Simulation summary

Crystal, Symmetry, Theory, Result
Nb3CP2, P-3m1, MACE-MPA-0 (machine-learned potential), volume of the conventional unit cell (Z = 1) 87.70 Å³; volume per atom 14.62 Å³
rock salt RbH, Fm-3m, r2SCAN+rVV10, volume of the conventional unit cell 210.4 Å³; number of atoms in the cell 8
CdGa2Sb2, Cmmm, r2SCAN+D3(BJ), volume of the conventional unit cell 238.5 Å³; number of formula units Z 2
K2VI3F, Immm, AM05, volume of the conventional unit cell (14 atoms) 443.9 Å³; volume per atom 31.70 Å³
NiGe, P4/nmm, DFT (PBEsol), volume of the conventional unit cell 51.11 Å³; number of atoms in the cell 4; volume per atom 12.78 Å³
Cs2TeI6, Fm-3m, DFT (PBEsol), volume of the conventional unit cell 1562 Å³; number of formula units Z 4
tetragonal Na3SbS4, P-421c, HSE06 hybrid DFT, volume of the conventional unit cell (Z = 2) 378.6 Å³
NdMnNiGe2, P42/mmc, r2SCAN meta-GGA, volume of the conventional unit cell (Z = 2) 177.4 Å³; volume per atom 17.74 Å³
Mg16GeTe18, P3, r2SCAN+rVV10, volume of the conventional unit cell (Z = 1) 1177 Å³
LiAg2TaSe4, P-42m, WC, volume of the conventional unit cell (Z = 1) 233.3 Å³; volume per atom 29.16 Å³
Mg6GeO8, Fm-3m, DFT (PBEsol), volume of the conventional unit cell 592.7 Å³; number of atoms in the cell 60
BiPtRhIrO6, Cccm, r2SCAN meta-GGA, volume of the conventional unit cell (40 atoms) 482.8 Å³
Co7Cu2Ag, Amm2, DFT (PBEsol), volume of the conventional unit cell 224.7 Å³; number of formula units Z 2
Sc3BiSeTe5, Cm, r2SCAN+rVV10, volume of the conventional unit cell (20 atoms) 605.3 Å³; volume per atom 30.26 Å³
Ga3SbTe3, Cm, r2SCAN+rVV10, volume of the conventional unit cell (14 atoms) 427.1 Å³
Ca2Cu, Pnma, r2SCAN+rVV10, volume of the conventional unit cell 361.2 Å³; number of formula units Z 4
NiZnSn2, P-3m1, DFT-LDA, volume of the conventional unit cell (4 atoms) 72.35 Å³; volume per atom 18.09 Å³
W5Mo3, P4/mmm, MACE-MPA-0 (machine-learned potential), volume of the conventional unit cell 127.1 Å³; number of formula units Z 1; volume per atom 15.89 Å³
MgZnO2, R-3m, DFT (PBE), volume of the conventional unit cell (hexagonal axes) 118.4 Å³; number of formula units Z 3
MnGa2S4, I-4, r2SCAN meta-GGA, volume of the conventional unit cell 306.5 Å³; number of formula units Z 2
MgGeO2, P4/nmm, DFT-LDA, volume of the conventional unit cell 101.5 Å³; number of atoms in the cell 8
In2PAs, Pm, GFN1-xTB (tight binding), volume of the conventional unit cell 327.0 Å³; number of atoms in the cell 12; volume per atom 27.25 Å³
Mn5PtGa2O12, Immm, r2SCAN meta-GGA, volume of the conventional unit cell 395.2 Å³; number of formula units Z 2
TiCrRu6, P4/mmm, HSE06 hybrid DFT, volume of the conventional unit cell 106.7 Å³; number of atoms in the cell 8